Calculations on AlGaN₂ (100) (Pmc2₁) [wurtzite (11-20)] covered by Ta₃N₅ (110) (Cmcm) with r²SCAN+rVV10 yield an interface separation energy of 2.01 J/m², a smallest cross-interface atomic separation of 1.86 Å and an interface dipole barrier of -0.268 eV. Calculations on SrLiSb (P63/mmc) with PBEsol (remark: doubtful) yield a total (electronic + ionic) dielectric constant of 26.9. Calculations on interstitial O in SrSc2(SeO3)4 (P-1) with r²SCAN with HSE06 band edges (remark: further charges may be stable) yield an E(0/2−) - E_VBM of 3.17 eV and an E_CBM - E(0/2−) of 2.46 eV. With HSE06, we obtain for MgZnHg2S4 (I-42m) a crystallographic density Dx of 5.469 g/cm3, an average nearest-neighbour interatomic distance of 2.423 Å, an a-axis length of 5.740 Å, a c lattice constant of 11.41 Å and a mean bond length between the Zn site and its 4 nearest neighbours of 2.364 Å. With r2SCAN, we obtain for a (110)-oriented orthorhombic CuHf₆N₄ surface (Cmcm) an E_vac − EF of 3.37 eV. Calculations on Rb6OCl4 (R-3c) with r²SCAN+rVV10 yield a 4p-projected electron count per Rb site in the occupied bands of 6.0, an occupied Rb 4p band center relative to the valence band maximum of -11.24 eV, a 2p-projected electron count per O site in the occupied bands of 5.5, an occupied O 2p band center relative to the valence band maximum of -0.06 eV, a 3p-projected electron count per Cl site in the occupied bands of 5.8 and an occupied Cl 3p band center relative to the valence band maximum of -3.70 eV. With r2SCAN, we obtain for hexagonal Ti₅ZnGa₃ (P6₃/mcm) a volume per atom of 15.8 Å³ per atom. Calculations on triclinic Fe₁₇O₁₈ (P1̄) with r²SCAN+U yield an average partial charge on iron by Bader partitioning of 1.48 e and an average partial charge on oxygen by Bader partitioning of -1.40 e.